Simulation summary

With LDA, we obtain for trigonal NaCuMnTe2 (P3m1) (remark: other calculations of this phase find no net moment) a net magnetic moment of 5.0 μB per formula unit.